Simulation summary

When Hf2Pd in I4/mmm is calculated with r2SCAN, the frequency of the lowest Γ-point optical mode (negative values denote imaginary frequencies) is 112.4 cm^-1, the directionally averaged linear coefficient of thermal expansion (CTE) at room temperature is 10.29 ×10⁻⁶ K⁻¹, the average Grüneisen parameter at room temperature is 2.082, the C_p(300 K) is 75.63 J/(mol K) and the entropy at 298.15 K is 127.56 J/(mol K).

When a (100)-oriented surface of SrCo2GeN in Cmcm, no. 63 (t_film = 3.9 Å) is calculated with PBEsol+DMFT, the γ is 24.285 mJ/(mol K²).

We ran r2SCAN on Cu2P in Fm-3m and found that its E_above_hull is 0.0 meV/atom, its crystal binding energy relative to isolated atoms is 3.85 eV atom⁻¹, its total density of states (TDOS) at E_F is 0.38 per eV per atom, its Sommerfeld constant without mass enhancement is 2.70 mJ/(mol K²) and its density is 6.50 g/cm^3. Experimentally, Cu2P (phase not stated) has a density of 6.4 g/cm³.

When AgCu(SeO4)2 in P-1, no. 2 is calculated with r2SCAN, the vibrational contribution to the entropy at 50 K is 26 J/(mol K), the vibrational contribution to the entropy at 100 K is 80 J/(mol K), the vibrational contribution to the entropy at 200 K is 181 J/(mol K), the vibrational contribution to the entropy at 298 K is 263 J/(mol K), the vibrational contribution to the entropy at 600 K is 439 J/(mol K) and the vibrational contribution to the entropy at 1000 K is 583 J/(mol K).